Pd8PTe2 in C2/m
functional: DFT (r2SCAN)
electric field gradient (EFG) V_zz at phosphorus nuclei: 4.37 ×10²¹ V/m²
EFG asymmetry parameter η at the P site: 0.24
electric field gradient (EFG) V_zz at tellurium nuclei: -2.54 ×10²¹ V/m²
EFG asymmetry parameter η at the Te site: 0.72

Mn3S6Ti in R3, 600 K
functional: DFT (r2SCAN)
median mean free path of heat-carrying phonons: 9.2 nm
median group velocity of heat-carrying phonons: 2.8 km/s
thermal-conductivity-weighted median phonon lifetime: 2.5 ps

Au4LaSn in F-43m
functional: revTPSS
calculated E_gap: 0.00 eV

P4/nmm BiOCl(001) on R-3m KLuS2(0001)
functional: r2SCAN+rVV10 with HSE06 band edges
band offset VBM(film) − VBM(substrate): -3.19 eV
band offset CBM(film) − CBM(substrate): -3.11 eV

Ca5IrAu2 in Pbam
functional: DFT (r2SCAN)
shortest Ca–Ir distance: 2.77 angstrom
shortest Ca–Au distance: 3.08 angstrom

Nb6SbAl in Pm-3
functional: hybrid DFT (HSE06)
average DOS within approximately ±0.2 eV of the Fermi level: 1.068 states/eV per atom

Cd2InLiTe4 in I-42m
functional: phonons at Γ and the response to a field (r2SCAN+rVV10)
AMSET input static dielectric constant ε_0: 9.7
effective polar-optical-phonon (POP) energy: 19 meV

Au2Co2Zr7 in Imm2
functional: DFT (r2SCAN)
shortest Zr–Co distance: 2.52 angstrom
shortest Zr–Au distance: 2.85 angstrom

cadmium cyanamide in R-3m, p-type conduction
functional: HSE06 + spin-orbit coupling
maximum power factor per unit relaxation time (PF/τ) at room temperature: 57 ×10¹⁰ W/(m K² s)
maximum power factor per unit relaxation time (PF/τ) at 600 K: 110 ×10¹⁰ W/(m K² s)
maximum power factor per unit relaxation time (PF/τ) at 900 K: 150 ×10¹⁰ W/(m K² s)

AuPt2Sc in I4/mmm
functional: DFT (r2SCAN)
calculated E_gap: 0.00 eV

Co2NiAl3 in P3m1, (11-20) surface, 5.4 Å film
functional: DFT (r2SCAN)
workfunction: 4.32 eV

β-copper(II) orthovanadate, Vac_V^{0} center, vanadium-rich environment
functional: DFT (r2SCAN)
formation energy before relaxation: 14.73 eV
Δμ_tot: 1 Bohr magnetons